First-principles data

formula	space group	system	method	result
MgO3Zn2	P3m1	+1.5% [0001] uniaxial strain	SevenNet-0 (machine-learned potential)	energy difference ΔE with respect to the unstrained lattice 1.472 meV per atom; uniaxial stress σ (positive in tension) 2.570 GPa
F6Ni2Sr	P-31m	-	r2SCAN+rVV10	atomic volume 13.6 Å³/atom
LiNb2Se4	P-3m1	-	PBEsol with the coupling to phonons	electronic specific heat coefficient γ 13.20 mJ/(mol K²)
BaSn3	P63/mmc	-	r2SCAN with the coupling to phonons	electronic specific heat coefficient γ calculated with r2SCAN 6.40 mJ/(mol K²)
HfN2W	P-6m2	-	DFT (r2SCAN)	K0 315 GPa
antifluorite Mg2Sn	-	-	PET-MAD-S 1.6 (machine-learned potential)	lowest zone-centre optic mode frequency (negative when imaginary) 187.5 cm-1
ScNi2Ga	Pnma	-	DFT (PBE)	mass per unit volume 6.53 g/cc; energy relative to competing phases 63 meV per atom; cohesive energy 4.58 eV/atom; total density of states (TDOS) at EF 0.77 per eV per atom
BiClS(101)	Pnma	-	r2SCAN+rVV10	specific surface energy 0.25 J/m2
RuTaVW	F-43m	-	DFT (r2SCAN)	density of states within about 0.2 eV of the Fermi energy 0.491 states/eV per atom; Fermi velocity averaged over the Fermi surface 3.202 10⁵ m/s; VRH shear modulus G 109.9 GPa; polycrystalline Young's modulus (Hill) 290.2 GPa; elastic stiffness constant C11 481.4 GPa; elastic stiffness constant C12 163.1 GPa
ThO(TeO3)	P21/m	-	r2SCANh	atomic volume 18.9 Å³/atom
rhombohedral Sb	R-3m	-0.5% [1-100] uniaxial strain	DFT (r2SCAN)	direction-averaged Drude plasma frequency 2.154 eV; ⟨ρλ⟩ (orientational average) 99.72 10⁻¹⁶ Ω m²
AsCl2PSi2	Pm	-	r2SCAN+D4	mass per unit volume 2.72 g/cc; energy relative to competing phases 35 meV per atom
sellaite (F2Mg)	-	-	DFT (PBEsol)	directionally averaged hole effective mass (harmonic mean) 2.953 m_0
Al2Ga3ZnZr2	I4mm	-	DFT (r2SCAN)	atomic volume 17.0 Å³/atom
Co2F7	P-1	-	r2SCAN+U	maximum on-site magnetic moment 3.30 μB; μ_0M_s 0.96 T
YbHfO3	Pnma	-	DFT (r2SCAN)	mass per unit volume 10.45 g/cc; cohesive energy 7.00 eV/atom